Computed values

At the r²SCAN+U level, quadruple perovskite YMn3Al4O12 shows an Y 4d orbital occupancy per atom of 1.1, a DOS-weighted average of E − E_VBM over occupied Y 4d states of -2.88 eV, a Mn 3d orbital occupancy per atom of 4.9, a DOS-weighted average of E − E_VBM over occupied Mn 3d states of -3.07 eV, an Al 3p orbital occupancy per atom of 0.7 and a DOS-weighted average of E − E_VBM over occupied Al 3p states of -4.21 eV. At the r²SCAN level, HfZrS (P3m1) shows a Hf 5d orbital occupancy per atom of 3.0, an occupied Hf 5d band centre relative to E_F of -2.55 eV, a Zr 4d orbital occupancy per atom of 3.1, an occupied Zr 4d band centre relative to E_F of -2.29 eV, a S 3p orbital occupancy per atom of 4.5 and an occupied S 3p band centre relative to E_F of -6.10 eV. At the r²SCAN level, GdAlO3 (Pm-3m) shows a Gd 5d orbital occupancy per atom of 1.1, a DOS-weighted average of E − E_VBM over occupied Gd 5d states of -3.12 eV, a Gd 4f orbital occupancy per atom of 7.1, a DOS-weighted average of E − E_VBM over occupied Gd 4f states of -3.68 eV, an Al 3p orbital occupancy per atom of 0.6 and a DOS-weighted average of E − E_VBM over occupied Al 3p states of -4.54 eV. According to r²SCAN, Sr2AgGa2 (Amm2) has an Ag 4d orbital occupancy per atom of 9.8, an occupied Ag 4d band centre relative to E_F of -5.08 eV, a Ga 4s orbital occupancy per atom of 1.5, an occupied Ga 4s band centre relative to E_F of -5.85 eV, a Ga 4p orbital occupancy per atom of 2.7 and an occupied Ga 4p band centre relative to E_F of -1.48 eV.